Calculated properties

r²SCAN shifted to the HSE06 gap + spin-orbit coupling run on MoW3Se4S4 [P-6m2, No. 187] finished: ordinary index no at 589 nm (E ⊥ c) = 4.69, refractive index nc at 589 nm = 3.21